Calculated properties

Calculations on Al substituting for Si in Ag2MgSiS4 (#82) with r2SCAN with HSE06 band edges yield an acceptor level (0/1−) above Ev of 0.28 eV and an acceptor level (0/1−) below Ec of 2.65 eV.

With DFT-HSE06, we obtain for N substituting for O in Pb3ZrTi2O9 (#25) (multiplicity 1, Wyckoff letter c, fractional position 0.5, 0, 0.65) a triple donor level (3+/2+) above Ev of 0.22 eV and a triple donor level (3+/2+) below Ec of 3.17 eV.

With DFT-r2SCAN, we obtain for the complex formed by an As monovacancy and Si substituting for In in CuAu-I ordered InGaAs2 (ordered alloy phase) (remark: the host may rearrange around Si_In–v_As(0)) a transition level (2+/0) above Ev of 0.21 eV.

With r2SCAN with HSE06 band edges, we obtain for N on O's site in Sn(SO3)2 (P21/c) (site 4e at 0.37 0.65 0.58) an acceptor level (0/1−) above Ev of 2.52 eV and an acceptor level (0/1−) below Ec of 1.85 eV.

With DFT-HSE06, we obtain for Br substituting for Se in Ba2B4Se13 (#14) (Wyckoff position 4e at (0.46, 0.23, 0.94)) a donor level (1+/0) above Ev of 0.88 eV, a donor level (1+/0) below Ec of 1.37 eV, an acceptor level (0/1−) above Ev of 0.94 eV and an acceptor level (0/1−) below Ec of 1.31 eV.

Calculations on the complex formed by Ge substituting for La and F substituting for O in hexagonal lanthanum oxide (#164) with PBE0 (remark: the host may rearrange around F_O–Ge_La(-2)) yield a transition level (0/2−) above Ev of 4.80 eV and a transition level (2−/4−) above Ev of 4.85 eV.

With DD-RSH-CAM, we obtain for H in an interstitial position in Sn2TeS3 (#12) a donor level (1+/0) above Ev of 1.20 eV and a donor level (1+/0) below Ec of 0.03 eV.

With DFT-HSE06, we obtain for a native Ga interstitial in orthorhombic perovskite YGaO3 (remark: further charges may be stable) a triple donor level (3+/2+) above Ev of 3.92 eV, a triple donor level (3+/2+) below Ec of 1.90 eV, a double donor level (2+/1+) above Ev of 4.97 eV and a double donor level (2+/1+) below Ec of 0.85 eV.

Calculations on an Ag monovacancy in Ag2GaBSe4 (#82) (multiplicity 2, Wyckoff letter c, fractional position 0, 0.5, 0.25) with r2SCAN with HSE06 band edges yield an acceptor level (0/1−) above Ev of 0.06 eV and an acceptor level (0/1−) below Ec of 1.87 eV.

With DFT-HSE06, we obtain for Sr vacancy in Sr2MgTeO6 (C2/m) (remark: further charges may be stable) a transition level (1+/1−) above Ev of 0.70 eV, a transition level (1+/1−) below Ec of 3.88 eV, a double acceptor level (1−/2−) above Ev of 0.77 eV and a double acceptor level (1−/2−) below Ec of 3.81 eV.

With DFT-HSE06, we obtain for the complex formed by Y substituting for Hf and Ta substituting for Hf in ferroelectric orthorhombic hafnium oxide (remark: some electrons of Ta_Hf–Y_Hf(-4) may be the host's own; some electrons of Ta_Hf–Y_Hf(-5) may be the host's own; Ta_Hf–Y_Hf(-5) may not be converged) a transition level (4−/5−) above Ev of 5.67 eV and a transition level (4−/5−) below Ec of 0.41 eV.

With DFT-HSE06, we obtain for the complex formed by Ti substituting for Mo and O substituting for S in 2H-molybdenum disulfide an acceptor level (0/1−) above Ev of 0.22 eV, an acceptor level (0/1−) below Ec of 1.21 eV, a double acceptor level (1−/2−) above Ev of 0.69 eV and a double acceptor level (1−/2−) below Ec of 0.74 eV.

With DFT-HSE06, we obtain for C on As's site in chalcopyrite CdSiAs2 (I-42d) an acceptor level (0/1−) above Ev of 0.02 eV and an acceptor level (0/1−) below Ec of 1.41 eV.

With r2SCAN with HSE06 band edges, we obtain for Gd substituting for Ga in Ga2SiS (#122) (remark: 4f levels left out) an acceptor level (0/1−) above Ev of 2.02 eV.

Calculations on a Te monovacancy in CaTe2 (#205) with r2SCAN+rVV10 with HSE06 band edges (remark: further charges may be stable) yield a transition level (2+/0) above Ev of 0.07 eV and a transition level (2+/0) below Ec of 2.51 eV.

Calculations on interstitial H in Ge5Si11 (P1) with r2SCAN with HSE06 band edges yield a transition level (1+/1−) above Ev of 0.53 eV and a transition level (1+/1−) below Ec of 0.55 eV.